DFT results

Sc4SnC2Se in No. 187 / MACE-MPA-0 (machine-learned potential) / unit cell volume 139.1 Å³ / number of formula units Z 1
ordered Al0.5Ga0.5Pt in No. 139 / WC / cell volume V 117.2 Å³ / number of atoms in the cell 8
Pt-Cu-Al compound PtCuAl4 in No. 123 / PBEsol / unit cell volume 100.0 Å³ / number of formula units Z 1
PbSi5C6 in No. 157 / PET-MAD-S 1.6 (machine-learned potential) / unit cell volume 137.6 Å³ / number of formula units Z 1
Ru-Pt compound Ru2Pt in No. 139 / HISS / volume of the unit cell 82.13 Å³ / number of formula units Z 2
Sr3SeTe2 in No. 164 / PET-OMAD-S (machine-learned potential) / cell volume (6 atoms) 202.9 Å³
Mg4Co7P6 in Im-3m / r2SCAN / cell volume V (Z = 2) 409.4 Å³
RhIr2Pt2 in I4/mmm / r2SCAN / cell volume 145.7 Å³ / number of atoms in the cell 10 / volume per atom 14.57 Å³
Ca-Au-Pb compound Ca2Au2Pb in No. 127 / PET-OMAD-S (machine-learned potential) / volume of the conventional unit cell 241.3 Å³ / number of atoms in the cell 10
lutetium selenide LuSe5 in No. 63 / r²SCAN+D3(BJ) / unit cell volume 641.9 Å³ / number of atoms in the cell 24
silver cobalt phosphide AgCoP in No. 216 / SCAN+rVV10 / unit cell volume (12 atoms) 181.1 Å³
InAl2NAs2 in No. 156 / PET-OMat-S (machine-learned potential) / cell volume V (6 atoms) 124.5 Å³
titanium aluminum silicide Ti3AlSi5 in No. 63 / r2SCAN / cell volume (36 atoms) 518.4 Å³
K2AuP in Cmcm / HSE06 / cell volume V (Z = 4) 459.2 Å³ / volume per atom 28.70 Å³
Na2ZnHfO4 in C2/m / PBEsol / volume of the unit cell (Z = 2) 184.3 Å³ / volume per atom 11.52 Å³
Y-Cu-Zn compound Y3CuZn2 in No. 164 / r2SCAN / unit-cell volume 132.2 Å³ / number of formula units Z 1
vanadium dioxide in No. 62 / PET-OMat-S (machine-learned potential) / unit cell volume 195.5 Å³ / number of atoms in the cell 12 / volume per atom 16.29 Å³
Pd-Ag compound Pd8Ag in No. 12 / PBEsol / unit cell volume 265.3 Å³ / number of atoms in the cell 18
hafnium zirconium nitride HfZr2N2 in No. 164 / r2SCAN / cell volume V (5 atoms) 71.40 Å³ / volume per atom 14.28 Å³
rutile stannic oxide in No. 136 / PBEsol / cell volume (6 atoms) 73.13 Å³
C18H10Cl2O2S2 in No. 14 / HSE06+D3(BJ) / unit cell volume 758.2 Å³ / number of atoms in the cell 68
BaCu3SbO5 in No. 71 / r2SCAN / cell volume V 646.0 Å³ / number of atoms in the cell 40 / volume per atom 16.15 Å³
ordered WSe0.25S0.5Te1.25 in No. 8 / rev-vdW-DF2 / volume of the conventional unit cell (24 atoms) 558.2 Å³
B5PN2Sb2 in No. 119 / PBEsol / cell volume (20 atoms) 224.6 Å³ / volume per atom 11.23 Å³